DFT results

r2SCAN meta-GGA run on Nb4C3N (space group P-6m2) finished: unit cell volume (Z = 1) = 91.03 Å³